Compound  Space group  Method  Result
orthorhombic Sn2SSe  Pmm2  SevenNet-0 (machine-learned potential)  cell volume 107.9 Å³; number of atoms in the cell 4; volume per atom 26.97 Å³
trigonal Ga7AlN4P4  P3m1  PET-OMat-S (machine-learned potential)  unit-cell volume 257.3 Å³; number of formula units Z 1